Calculated properties

## beta-tin Si (#141)
WC results
remark: doubtful: it includes the strain energy of another functional's geometry
total energy with respect to the diamond structure: 215.2 meV atom⁻¹